Formula, Symmetry, Method, Result
tetragonal WMoGe4, P4/mmm, r2SCAN, W 5d partial density of states at the Fermi level per eV per W atom 0.30; Mo 4d partial density of states at the Fermi level per eV per Mo atom 0.40; Ge 4s partial density of states at the Fermi level per eV per Ge atom 0.019; Ge 4p partial density of states at the Fermi level per eV per Ge atom 0.052
monoclinic Ta2Re3W2, Cm, r2SCAN, V/N 16 Å3/atom
hexagonal CeYH2Cl4, P-6m2, r²SCAN+rVV10, principal EFG component Vzz at the Y site 6.52 ×10²¹ V/m²; Y quadrupolar asymmetry parameter ηQ 0.03
Na6OTe2, Fm-3m, MACE-MPA-0 (machine-learned potential), wavenumber of the lowest-lying optical phonon at the Brillouin zone centre (negative if imaginary) 44.30 cm⁻¹